* CeNdGeCl2 in P3m1: r2SCAN+rVV10 field gradient Vzz (Ge) -1.24 ×10²¹ V/m², field gradient's asymmetry (Ge) 0.03, quadrupole coupling size (Ge) 5.90 MHz, highest NQR line (Ge) 0.983 MHz
* HfZr2P2 in #127: r²SCAN formation energy -1.30 eV per atom
* monoclinic Ga2O3, oxygen interstitial neighboring an aluminum atom occupying a gallium lattice site: PBE0 (remark: the host may rearrange around Al_Ga–O_i(+2)) transition level above valence band (+2/+1) 0.72 eV
* face-centered cubic Kr: r2SCAN with spin–orbit coupling valence split off energy 0.70 eV, valence spin splitting 0.00 meV, valence spin splitting coefficient α 0.00 eV Å, conduction spin splitting 0.00 meV, conduction spin splitting coefficient α 0.00 eV Å
* HfMnRu2 in #123: PBEsol lowest optical phonon at the zone centre (negative if imaginary) 120.1 cm⁻¹
* BaU2B2O10 in C2/m: r²SCAN electrons per atom (filled shells, Ba 5p) 5.9, band centre from the valence band top (filled shells, Ba 5p) -10.19 eV, electrons per atom (filled shells, U 6d) 1.7, band centre from the valence band top (filled shells, U 6d) -3.21 eV, electrons per atom (filled shells, U 5f) 2.5, band centre from the valence band top (filled shells, U 5f) -1.76 eV
* CdO in F-43m, electrons: r2SCAN with spin–orbit coupling (remark: The undoped crystal's own electrons and holes change the coefficient by 10 μV/K or more up to 10¹⁸ per cm³ at 300 K, up to 10¹⁹ at 600 K and up to 10¹⁹ at 900 K, and the second set's often at heavier doping and lower temperature too. Those values hang on the gap, and on giving electrons and holes the same relaxation time. r2SCAN usually makes a gap too narrow. HSE06 gives these bands a gap of 0.97 eV) Seebeck coefficient at 600 K (doping 1e+18 per cm³) -81 μV/K, Seebeck coefficient at 600 K (doping 1e+19 per cm³) -92 μV/K
* CaEr2S4 in Pnma: HSE06 (remark: 4f levels left out) calculated least direct gap 2.42 eV
* orthorhombic InGaN2(010) [wurtzite (10-10)] covered by hexagonal Co(0001): r2SCAN+rVV10 (remark: this method failed a lab check: work of separation) work of separation 2.50 J/m²
* Ti2NiPd in #99: PET-OMat-S (machine-learned potential) bulk modulus 132 GPa
* Cs2NaLuI6 in Fm-3m: r2SCAN+rVV10 nearest neighbours (Lu–I) 2.94 Å, nearest neighbours (Na–I) 3.06 Å, nearest neighbours (Cs–I) 4.25 Å
* Li3PaNp2Te6 in #12: r2SCAN+rVV10 formation energy -1.20 eV per atom
* CaCeN2 in #166: r²SCAN mean electron effective mass 8.90 electron masses
* Mg(ClO4)2·4H2O in #12: r2SCAN+rVV10 mean Bader basin volume (Mg) 4.5 Å³, mean Bader basin volume (H) 2.0 Å³, mean Bader basin volume (Cl) 5.3 Å³, mean Bader basin volume (O) 17.1 Å³
* LiNpF4 in #15: r2SCAN shifted to the HSE06 gap onset of direct absorption at 1 per μm 4.05 eV, calculated onset above band gap 0.02 eV, onset of direct absorption at 10 per μm 5.73 eV, direct absorption at 589 nm 0.00 per μm, efficiency of an ideal solar cell 0.5 μm thick by direct absorption 0.0 %
* CaMgO2 in #62: r²SCAN mean Bader basin volume (Ca) 11.4 Å³, mean Bader basin volume (Mg) 4.8 Å³, mean Bader basin volume (O) 15.4 Å³
* Ti5MnSb2 in #140: r²SCAN sizes of spin moments (with spin-orbit coupling, Ti) 0.34 μB, sizes of spin moments (with spin-orbit coupling, Mn) 2.62 μB, net spin moment (with spin-orbit coupling) 1.31 μB per formula unit
* BiPdTe in P213, (110) surface, ending in half a plane of Te over BiPd2Te: r2SCAN+rVV10 surface energy 0.86 J/m²
* CaCu4Zn4 in #87: r²SCAN width of hyperbolic range 0.00 eV, mean interband ε2 from 800 to 2500 nm 38
* BaSi2O2N2 in #36: r2SCAN with spin–orbit coupling valence spin splitting 0.00 meV, conduction spin splitting 0.00 meV
* Sr2B2O5 in #14: r²SCAN bulk modulus 78 GPa
* BaZnSnS4 in Fdd2, interstitial H: HSE06 transition level above valence band (+1/-1) 2.28 eV, transition level below conduction band (+1/-1) 1.14 eV
* AuSn in #62: r²SCAN resistivity rise at 300 K 0.34 % per K, resistivity at 77 K 3.4 μΩ cm, resistivity of 8nm wire along best of three axes at 300 K 23 μΩ cm, current weighted mean free path at 300 K 6.6 nm, Drude lifetime at 300 K 5.2 fs, electronic thermal conductivity by Wiedemann Franz at 300 K 48 W/(m K)
* Mn2CrF6 in P42/mnm: r2SCAN+U Neel temperature 33 K, mean field temperature 50 K, Curie Weiss temperature -39 K, magnon bandwidth 6.1 meV, fastest magnon speed 1.5 km/s, slowest magnon speed 1.0 km/s
* RbAg2PS4 in #121: r2SCAN+rVV10 band centre from the valence band top (filled shells, S 3p) -3.41 eV
* Ti3WN6 in #43: r²SCAN density 6.12 g/cm³, cohesive energy 6.21 eV/atom
* Na2Cu2HfSe4 in #12: r²SCAN nearest neighbours (Cu–Se) 2.42 Å, nearest neighbours (Hf–Se) 2.70 Å, nearest neighbours (Na–Se) 2.96 Å
* PtMoTe4 in P21/m: r2SCAN+rVV10 volume 25.9 Å³ per atom
* Ni3Ir2 in #166, 193Ir Mössbauer parameters: r²SCAN isomer shift against Ir metal (Ir) 0.77 mm/s
* Cr4GaC2As in #194: r²SCAN bulk modulus 147 GPa
* Sn4Ge2Se3Te3 in #10, under biaxial strain of +0.5% in the (001) plane: PBEsol energy relative to the unstrained cell 0.295 meV/atom, mean in-plane stress, positive in tension 0.389 GPa
* CrB-type SrGe, calcium atom occupying a strontium lattice site, 1 of 16 replaced: HSE06 substitution energy 0.04 eV